{"formula": "BSCCO-2212 (Sr2CaBi2Cu2O8)", "sg": "Ccc2", "xc": "r2SCAN+U+rVV10", "net spin moment [μB per atom]": 0.00}